Calculated properties

| formula | symmetry | theory | remark | result |
|---|---|---|---|---|
| monoclinic FO$_8$ReW$_2$ | C2/m, monoclinic | DFT-PBEsol | - | total magnetization per formula unit 0.00 Bohr magnetons |
| cubic BiNi$_2$O$_4$ | Fd$\bar{3}$m, cubic | DFT-r2SCAN | - | net moment per formula unit 3.1 μB |
| orthorhombic ReTa$_3$ | Immm, orthorhombic | DFT-r2SCAN | - | M$_{tot}$ 0.00 μB per formula unit |
| tetragonal GaPd$_2$Se$_4$Tl | P4/nmm, tetragonal | DFT-HSE06 | - | total magnetic moment 0.00 μB per formula unit |
| Ce2Pt6Ga | C2/m | DFT-r2SCAN | the magnetic order is undecided | total magnetization per formula unit 0.00 Bohr magnetons |
| monoclinic CrF$_6$FeLi | C2/c, monoclinic | DFT-r2SCAN | another spin order may be lower | net magnetic moment 1.00 μB/formula unit |
| Cr5NiTe8 | P2/m | DFT-PBEsol | another spin order may be lower | magnetic moment 14.21 μB/formula unit |
| orthorhombic Cu$_3$S$_3$V | Imm2, orthorhombic | r2SCAN+rVV10 | - | total magnetization per formula unit 2.00 Bohr magnetons |
| rhombohedral B$_3$O$_6$Y | R3, rhombohedral | DFT-HSE06 | - | net magnetic moment 0.00 μB per formula unit |
| tetragonal GeMoSi | I4mm, tetragonal | DFT-r2SCAN | - | total spin moment 0.00 μB/formula unit |
| orthorhombic FeRhSi | Pnma, orthorhombic | DFT-r2SCAN | the magnetic order is undecided | magnetic moment 0.00 μB/formula unit |
| hexagonal Li$_2$SrTl$_3$ | P6/mmm, hexagonal | DFT-r2SCAN | - | net magnetic moment 0.00 μB/formula unit |
| X2-type Dy$_2$O$_5$Si | - | PBE0 | 4f moments left out | net magnetic moment 0.00 μB/formula unit |
| orthorhombic Ca$_3$N$_6$Ti$_2$Zr | Pmmn, orthorhombic | DFT-r2SCAN | - | net moment 0.00 μB/formula unit |
| cubic Bi$_3$In$_2$ | I$\bar{4}$3d, cubic | DFT-r2SCAN | - | magnetic moment 0.00 μB per formula unit |
| cubic EuTe | F$\bar{4}$3m, cubic | r2SCAN+D3 | - | magnetic moment 7.0 μB/formula unit |
| tetragonal As$_4$Fe$_5$ | I4/m, tetragonal | DFT-r2SCAN | - | total magnetic moment per formula unit 11.33 μB |
| tetragonal As$_2$Ni$_7$Sb | I4/mmm, tetragonal | r2SCAN+rVV10 | - | total spin moment 0.00 μB/formula unit |
| Ta2MoN5 | P21/c | DFT-r2SCAN | - | magnetic moment per formula unit 0.00 μB |
| monoclinic Cl$_3$CrGa | Cc, monoclinic | r2SCAN+U | - | total spin moment 4.0 μB per formula unit |
| orthorhombic Co$_3$Pt$_{13}$ | Amm2, orthorhombic | DFT-r2SCAN | - | magnetic moment per formula unit 11.65 μB |
| cubic Cr$_3$Mg$_4$Mn$_4$Mo$_4$W | P$\bar{4}$3m, cubic | TM | doubtful; another spin order may be lower | magnetic moment 11.89 μB per formula unit |
| cubic CPtV$_3$ | Pm$\bar{3}$m, cubic | DFT-r2SCAN | - | total magnetic moment per formula unit 0.00 μB |
| cubic AgS$_8$Sc$_5$ | F$\bar{4}$3m, cubic | DFT-r2SCAN | - | total spin moment 0.00 μB/formula unit |
| Sr2Cu3O4Cl2 | I4/mmm | DFT-r2SCAN | - | total spin moment 1.05 μB per formula unit |
| tetragonal Ga$_3$Sc$_2$ | P4/m, tetragonal | DFT-r2SCAN | - | magnetic moment per formula unit 0.00 μB |
| orthorhombic Ge$_3$Ni | Pnma, orthorhombic | DFT-r2SCAN | - | total spin moment per formula unit 0.00 μB |
| AgGaTeS | Cc | r2SCANh | - | magnetic moment 0.00 μB/formula unit |
| wurtzite-derived Mg$_2$N$_3$P | - | DFT-r2SCAN | - | total spin moment 0.00 μB per formula unit |
| double perovskite La$_2$O$_6$RhZn | - | DFT-r2SCAN | the magnetic order is undecided | net moment 1.0 μB/formula unit |
| RbAuO2 | C2/c | r2SCANh | - | magnetic moment 0.00 μB/formula unit |
| Li2HfZr3N6 | C2/m | DFT-r2SCAN | - | M$_{tot}$ 0.00 μB per formula unit |